Calculated properties

With HSE06 with spin–orbit coupling, we obtain for AuF (P21/m, no. 11) a ni(300 K) of 3.6e+17 cm^-3, a ni(600 K) of 9.4e+18 cm^-3 and a ni(900 K) of 3.7e+19 cm^-3. Calculations on W3Te2Se4 (P-6m2, no. 187) with HSE06 with spin–orbit coupling yield a ni(600 K) of 4e+16 cm^-3 and a ni(900 K) of 9.1e+17 cm^-3. With r2SCAN with spin–orbit coupling, we obtain for GaPt5P (P4/mmm, no. 123) (remark: The undoped crystal's own electrons and holes change the coefficient by 10 μV/K or more up to 10²⁰ per cm³ at 300 K, up to 10²¹ at 600 K and up to 10²¹ at 900 K, and the second set's often at heavier doping and lower temperature too. Those values, of which some even have their sign reversed, hang on the overlap, and on giving electrons and holes the same relaxation time. r2SCAN can close a real gap. HSE06 gives these bands no gap) a ni(300 K) of 1.2e+21 cm^-3, a ni(600 K) of 1.3e+21 cm^-3 and a ni(900 K) of 1.4e+21 cm^-3. With r2SCAN with spin–orbit coupling, we obtain for Sr2Ca3P4 (P21/c) (remark: The undoped crystal's own electrons and holes change the coefficient by 10 μV/K or more up to 10¹⁹ per cm³ at 900 K, and the second set's often at heavier doping and lower temperature too. Those values hang on the gap, and on giving electrons and holes the same relaxation time. r2SCAN usually makes a gap too narrow. HSE06 gives these bands a gap of 1.53 eV) a ni(600 K) of 1.1e+16 cm^-3 and a ni(900 K) of 7.2e+17 cm^-3. With r2SCAN with spin–orbit coupling, we obtain for SnAu2BaSe3S (P1, no. 1) (remark: The undoped crystal's own electrons and holes change the coefficient by 10 μV/K or more up to 10¹⁸ per cm³ at 900 K, and the second set's often at heavier doping and lower temperature too. Those values hang on the gap, and on giving electrons and holes the same relaxation time. r2SCAN usually makes a gap too narrow. HSE06 gives these bands a gap of 1.29 eV) a ni(600 K) of 7.3e+15 cm^-3 and a ni(900 K) of 3.2e+17 cm^-3. Calculations on ZrScCuS4 (Imma, no. 74) with HSE06 with spin–orbit coupling yield a ni(600 K) of 2.4e+16 cm^-3 and a ni(900 K) of 5.8e+17 cm^-3. Calculations on SnHgCu2Te3Se (Cm, no. 8) with r2SCAN with spin–orbit coupling (remark: The undoped crystal's own electrons and holes change the coefficient by 10 μV/K or more up to 10²⁰ per cm³ at 300 K, up to 10²⁰ at 600 K and up to 10²⁰ at 900 K, and the second set's often at heavier doping and lower temperature too. Those values, of which some even have their sign reversed, hang on the overlap, and on giving electrons and holes the same relaxation time. r2SCAN can close a real gap. HSE06 gives these bands a gap of 0.15 eV) yield a ni(300 K) of 3.7e+19 cm^-3, a ni(600 K) of 5.2e+19 cm^-3 and a ni(900 K) of 7.8e+19 cm^-3. Calculations on PbSe2 (I4/mcm, no. 140) with r2SCAN with spin–orbit coupling (remark: The undoped crystal's own electrons and holes change the coefficient by 10 μV/K or more up to 10²⁰ per cm³ at 300 K, up to 10²⁰ at 600 K and up to 10²⁰ at 900 K, and the second set's often at heavier doping and lower temperature too. Those values, of which some even have their sign reversed, hang on the overlap, and on giving electrons and holes the same relaxation time. r2SCAN can close a real gap. HSE06 gives these bands no gap) yield a ni(300 K) of 2.5e+19 cm^-3, a ni(600 K) of 4.3e+19 cm^-3 and a ni(900 K) of 7.1e+19 cm^-3. With r2SCAN with spin–orbit coupling, we obtain for FePSe (P21/c, no. 14) (remark: The undoped crystal's own electrons and holes change the coefficient by 10 μV/K or more up to 10¹⁹ per cm³ at 900 K, and the second set's often at heavier doping and lower temperature too. Those values, of which some even have their sign reversed, hang on the gap, and on giving electrons and holes the same relaxation time. r2SCAN usually makes a gap too narrow) a ni(600 K) of 2e+16 cm^-3 and a ni(900 K) of 1.7e+18 cm^-3. With HSE06 with spin–orbit coupling, we obtain for BaAg2ZrS4 (I222) a ni(900 K) of 3.3e+15 cm^-3. Calculations on Zn2Ca2As3 (C2/m, no. 12) with r2SCAN with spin–orbit coupling (remark: The undoped crystal's own electrons and holes change the coefficient by 10 μV/K or more up to 10¹⁸ per cm³ at 600 K and up to 10¹⁹ at 900 K, and the second set's often at heavier doping and lower temperature too. Those values hang on the gap, and on giving electrons and holes the same relaxation time. r2SCAN usually makes a gap too narrow. HSE06 gives these bands a gap of 0.80 eV) yield a ni(300 K) of 1.4e+15 cm^-3, a ni(600 K) of 5.2e+17 cm^-3 and a ni(900 K) of 5.1e+18 cm^-3. Calculations on ZrS2 (P63mc, no. 186) with HSE06 with spin–orbit coupling yield a ni(900 K) of 6.5e+15 cm^-3. With r2SCAN with spin–orbit coupling, we obtain for Ir2Se3 (R-3c, no. 167) (remark: The undoped crystal's own electrons and holes change the coefficient by 10 μV/K or more up to 10¹⁸ per cm³ at 600 K and up to 10¹⁹ at 900 K, and the second set's often at heavier doping and lower temperature too. Those values hang on the gap, and on giving electrons and holes the same relaxation time. r2SCAN usually makes a gap too narrow. HSE06 gives these bands a gap of 1.07 eV) a ni(300 K) of 8e+14 cm^-3, a ni(600 K) of 6.4e+17 cm^-3 and a ni(900 K) of 9.7e+18 cm^-3. With r2SCAN with spin–orbit coupling, we obtain for BiGa4As3 (Amm2, no. 38) (remark: The undoped crystal's own electrons and holes change the coefficient by 10 μV/K or more up to 10¹⁹ per cm³ at 300 K, up to 10²⁰ at 600 K and up to 10²⁰ at 900 K, and the second set's often at heavier doping and lower temperature too. Those values, of which some even have their sign reversed, hang on the overlap, and on giving electrons and holes the same relaxation time. r2SCAN can close a real gap. HSE06 gives these bands a gap of 0.04 eV) a ni(300 K) of 7.5e+18 cm^-3, a ni(600 K) of 2.1e+19 cm^-3 and a ni(900 K) of 4.2e+19 cm^-3. With HSE06 with spin–orbit coupling, we obtain for Y4C7 (P21/c, no. 14) a ni(300 K) of 1.6e+16 cm^-3, a ni(600 K) of 1.1e+18 cm^-3 and a ni(900 K) of 6.2e+18 cm^-3. With r2SCAN with spin–orbit coupling, we obtain for Ba3SrBi2O9 (P-3m1) (remark: The undoped crystal's own electrons and holes change the coefficient by 10 μV/K or more up to 10¹⁸ per cm³ at 600 K and up to 10²⁰ at 900 K, and the second set's often at heavier doping and lower temperature too. Those values, of which some even have their sign reversed, hang on the gap, and on giving electrons and holes the same relaxation time. r2SCAN usually makes a gap too narrow) a ni(600 K) of 1.9e+17 cm^-3 and a ni(900 K) of 3e+18 cm^-3.